Compound	Symmetry	Method	Remark	Result
LuVMn6O12	C2/m, #12	PBE+U	-	unit cell volume (Z = 2) 429.2 Å³
La3Pt3InGaSn	Pm, #6	BEEF-vdW	-	unit cell volume (Z = 1) 215.7 Å³
V3SeCl7	P63mc	DFT (r2SCAN)	-	volume of the conventional unit cell 513.3 Å³; number of atoms in the cell 22
MnCo3Ga2	P2/m, #10	MACE-MPA-0 (machine-learned potential)	-	unit cell volume 72.11 Å³; number of formula units Z 1; volume per atom 12.02 Å³
PuIn3	Pm-3m, #221	DFT-PBEsol	not the ground state	cell volume V 96.11 Å³; number of atoms in the cell 4
CuAu-I GaAlAs2	-	rSCAN	-	unit cell volume 91.36 Å³; number of atoms in the cell 4; volume per atom 22.84 Å³
Hf2ScN	P6_3/mmc, #194	DFT-PBEsol	-	unit cell volume (Z = 2) 137.3 Å³; volume per atom 17.16 Å³
Mg12Zn2AlGa	P4/mmm, #123	PET-OMat-S (machine-learned potential)	-	unit cell volume 328.3 Å³; number of formula units Z 1
MgZnTi2O6	R3, #146	DFT (r2SCAN)	-	unit cell volume (hexagonal axes) 307.8 Å³; number of atoms in the cell 30; volume per atom 10.26 Å³
cervantite (SbO2)	-	PET-OMATPES (a learned potential that was trained on r2SCAN), at its own relaxed structure and not DFT's	-	unit cell volume (24 atoms) 311.3 Å³
CuSn2Bi3	P3m1, #156	r2SCAN+rVV10	-	cell volume (24 atoms) 683.8 Å³
BaCu2Se2	I4/mmm	DFT-PBEsol	-	conventional cell volume 206.1 Å³; number of atoms in the cell 10